DFT results

Formula; Symmetry; System; Method; Remark; Result
Ag2PbPd3; Cmmm; -; OFR2; -; enthalpy of formation -0.16 eV atom⁻¹
CaCd2IrO6; P21/c; -; r²SCAN; -; "nearest-neighbour bond length d(Ir–O) 1.90 angstrom; nearest-neighbour bond length d(Cd–O) 2.24 angstrom; nearest-neighbour bond length d(Ca–O) 2.25 angstrom"
Ca3SnTe4; P4/mmm; Te vacancy defect, site 1d at 0.5 0.5 0.5; r2SCAN+rVV10 with HSE06 band edges; -; "(0/-) defect level above the top of the valence band 0.79 eV; (0/-) defect level below the bottom of the conduction band 0.18 eV; (-/2-) defect level above the top of the valence band 0.90 eV; (-/2-) defect level below the bottom of the conduction band 0.07 eV"
AgAl3Cu2; P-3m1; -; GGA-PBEsol; -; "mean density of states in a window of roughly ±0.2 eV centred on EF 0.342 states/eV per atom; orientationally averaged unscreened plasma frequency 6.938 eV; ab-plane unscreened plasma frequency 6.897 eV; Drude plasma energy ħω_p along the c axis 7.021 eV; directionally averaged resistivity–mean free path product 9.434 10⁻¹⁶ Ω m²; in-plane ρ0 × λ (⊥ c) 9.532 10⁻¹⁶ Ω m²"
Cl6MgSrTl2; R-3; -; r2SCAN+rVV10+SOC; -; V/N 28.0 Å^3/atom
Ga7InSb8; F-43m; free carriers (electrons); HSE06 with spin–orbit coupling; -; "max. power factor/τ (T = 300 K) 9.0 ×10¹⁰ W/(m K² s); max. power factor/τ (T = 600 K) 29 ×10¹⁰ W/(m K² s); max. power factor/τ (T = 900 K) 52 ×10¹⁰ W/(m K² s)"
Sc2Se; C2/m; -; r²SCAN; -; "ε2 at 0.5 eV excluding the intraband (Drude) term 39; ε2 at 0.75 eV excluding the intraband (Drude) term 30; ε2 at 1 eV excluding the intraband (Drude) term 22; ε2 at 1.25 eV excluding the intraband (Drude) term 13; ε2 at 1.5 eV excluding the intraband (Drude) term 12; ε2 at 2 eV excluding the intraband (Drude) term 13"
O2Sr; C2/c; -; r²SCAN; -; "bulk-to-shear modulus ratio 2.15; speed of longitudinal sound waves 4.99 km s⁻¹; transverse sound velocity 2.67 km s⁻¹; average acoustic velocity 2.98 km s⁻¹; Debye temperature TD 360 K; minimum lattice thermal conductivity κ_min 0.95 W m-1 K-1"
BCa3O3Sb; P63/mmc; Li on the Ca site, site 4f at 1/3 2/3 0.61; r2SCAN with HSE06 band edges; further charges may be stable; "zero-phonon energy for electron capture at a centre of charge 0 2.03 eV; reorganisation energy λ for electron capture by a centre of charge 0 0.49 eV; mean phonon energy of the q → q − 1 electron-capture transition with q = 0 46 meV; Huang–Rhys factor (lower bound) for electron capture in the 0 charge state 10.6; classical CC-diagram barrier to nonradiative electron trapping by a defect of charge 0 1.23 eV; emission peak energy for radiative electron capture in charge state 0 1.55 eV"
NbHfPt2Se8; C2/m; on the lattice of NbHfPt2S8; r2SCAN+rVV10; -; "average distance from each atom to its closest neighbor 2.528 angstrom; average distance from the Se site to its 3 nearest neighbors 2.533 angstrom"
GeMn2MoN; P4/mbm; -; r2SCAN with spin–orbit coupling; -; "magnetocrystalline anisotropy coefficient -0.88 MJ/m³; E_MCA -0.17 meV per magnetic atom"
BaLu2Se4; Fd-3m; -; MACE-MPA-0 (machine-learned potential); without LO-TO splitting; top zone-centre optical mode 185 cm⁻¹